Calculated properties

We ran DFT-PBEsol on Al2Pd13 [P-1] and found that its unit cell volume is 215.9 Å³ and its number of formula units Z is 1.

When Be2Ni [P6422] is calculated with DFT (r2SCAN), the unit cell volume (Z = 3) is 76.68 Å³ and the volume per atom is 8.520 Å³.

When Al4Ru6MoCr [Amm2] is calculated with MACE-MPA-0 (machine-learned potential), the unit cell volume is 332.0 Å³ and the number of atoms in the cell is 24.

When Ga3InTe4 [P3m1] is calculated with rev-vdW-DF2, the unit cell volume is 255.5 Å³ and the number of formula units Z is 1.

We ran PET-OMAD-S (machine-learned potential) on AlBN2 [P3m1] and found that its unit cell volume is 32.88 Å³, its number of atoms in the cell is 4 and its volume per atom is 8.219 Å³.

We ran DFT (LDA) on zinc-blende germanium carbide [F-43m] and found that its unit cell volume (8 atoms) is 91.47 Å³.

We ran r2SCAN+rVV10 on Y4Ca5Te11 [R-3m] and found that its unit cell volume (hexagonal axes) is 1997 Å³, its number of atoms in the cell is 60 and its volume per atom is 33.28 Å³.

When PtPdGeSi [Pmc21] is calculated with DFT-PBEsol, the unit cell volume (8 atoms) is 123.2 Å³.

When Rh3CaSiGe [P-6m2] is calculated with PET-MAD-S 1.6 (machine-learned potential), the unit cell volume (Z = 1) is 99.66 Å³.

We ran r2SCAN+SOC on SnMgNa2Br6 [R3] and found that its unit cell volume (hexagonal axes, 30 atoms) is 894.9 Å³.

When NbMg2N3 [C2/c] is calculated with PET-OMat-S (machine-learned potential), the unit cell volume (24 atoms) is 302.2 Å³ and the volume per atom is 12.59 Å³.

When TiSi2O6 [C2] is calculated with DFT (LDA), the unit cell volume is 237.8 Å³ and the number of formula units Z is 2.